DFT results

TPSS gives Al2In2NP2As in Pm (remark: doubtful: it includes the strain energy of another functional's geometry) an energy of mixing ΔE_mix (reference states: Al4NP2As and In4NP2As, both in space group Pm) of -48.94 meV/atom.
Experiment gives BaO3Ti (P4mm) a bulk modulus of 161.92 GPa. r2SCAN meta-GGA predicts that h-BaO3Ti has a bulk elastic modulus of 156 GPa.
r2SCAN meta-GGA gives Bi3La6PS2 in C2/m a mass density of 6.864 g cm⁻³, an average nearest-neighbor distance ⟨d_NN⟩ of 3.090 Å, a lattice parameter a of 19.46 Å, a cell parameter along the b axis of 4.454 Å, a lattice constant c of 8.932 Å and an angle β between the conventional lattice vectors a and c of 103.5 degrees.
r2SCAN meta-GGA gives Al5V2 in P4/mbm (remark: metallic, and in good metals electrons carry most of the heat) a bulk/shear modulus ratio of 1.27, a longitudinal sound velocity v_L of 7.78 km/s, a v_t of 4.82 km/s, an average speed of sound of 5.32 km/s, a Θ_D of 628 K and a κ_L,min of 1.5 W m-1 K-1.
HSE06 with r2SCAN's spin-orbit shift predicts that a PtSeTe/WS2 heterobilayer has a calculated energy gap of the bottom layer of 2.04 eV and a calculated energy gap of the top layer of 1.13 eV.
r2SCAN+U shifted to the HSE06 gap gives Nb2WO6 in P42/mnm a n_o(589 nm) of 2.74 and a RI at 589 nm (along c) of 2.30.
r2SCAN+rVV10 gives ILuTe in P3m1 a m_e* (DOS) of 2.4 m0, an effective density of states at the conduction band edge at 300 K of 9.2e+19 cm⁻³, an energy separation to the next conduction band of 1.84 eV, a m_h of 1.2 m0, a m_dh* of 2.7 m0 and a valence-band effective DOS at 300 K of 1.1e+20 cm⁻³.
HSE06 hybrid DFT gives the Hf_Al-H_i complex in theta-Al2O3 in C2/m a charge-state transition level (0/+2) referenced to the VBM of 3.43 eV, a charge-state transition level (0/+2) under the CBM of 3.14 eV, a charge-state transition level (-1/0) referenced to the VBM of 6.15 eV, a charge-state transition level (-1/0) under the CBM of 0.42 eV, a charge-state transition level (-2/-1) referenced to the VBM of 6.50 eV and a charge-state transition level (-2/-1) under the CBM of 0.07 eV.
r2SCAN meta-GGA gives a Co2Ge3Sm3(010) slab in Cmcm a surface energy γ of 0.85 J m-2.
r2SCAN+rVV10 gives Hf3S8Sb in R-3m a shear modulus G of 21.3 GPa, an elastic modulus of 53.6 GPa, a Poisson's ratio (μ) of 0.26, a mass density of 5.44 g cm⁻³, a modulus of hydrostatic compression of 27.1 GPa and a universal anisotropy of 8.3.
r2SCAN+U predicts that a randomly substituted solid solution of BaMo0.25Sn0.75O3 in Pm-3m has an energy of mixing of 5.1 meV/atom, an interaction parameter Ω of 0.136 eV per shared site, a net spin magnetization of 0.00 Bohr magnetons per atom, a mass density of 7.07 g cm⁻³ and a relative volume of mixing ΔV_mix/V_Vegard of 0.3 %.
HISS gives CuSnZr in P63mc (remark: without LO-TO splitting) a highest optical phonon frequency at Γ of 219 cm-1.
HSE06 hybrid DFT predicts that Nb5Pb in Cmmm (+0.5% biaxial strain in the (010) plane) has a mean density of states in a window of roughly ±0.2 eV centred on E_F of 0.635 states/eV per atom, a strain energy of 0.781 meV/atom and an average of the two in-plane principal stresses (tension taken as positive) of 1.258 GPa.
r2SCAN meta-GGA gives CuMnScSe3 in P21/m a mean atoms-in-molecules (AIM) basin volume for Cu of 12.5 Å3, a mean atoms-in-molecules (AIM) basin volume for Mn of 13.3 Å3, a mean atoms-in-molecules (AIM) basin volume for Sc of 10.7 Å3 and a mean atoms-in-molecules (AIM) basin volume for Se of 28.1 Å3.
PET-MAD-S 1.6 (machine-learned potential) predicts that CuGe2Bi3 in Imm2 (remark: metallic, and in good metals electrons carry most of the heat; the lattice part leaves out scattering by electrons, so may be too high) has a lowest ω_opt(Γ) (< 0 if imaginary) of 38.95 cm-1, a mean phonon thermal conductivity κ_ph at a temperature of 300 K of 7.835 W m-1 K-1 and a lattice thermal conductivity (κ_xx + κ_yy + κ_zz)/3 at 300 K with one isotope per element of 7.892 W m-1 K-1.
HSE06 hybrid DFT predicts that a (10-10)-oriented film of ORb2 (about 14 Å thick, with sodium in place of the outermost rubidium) has a calculated E_gap of 1.13 eV.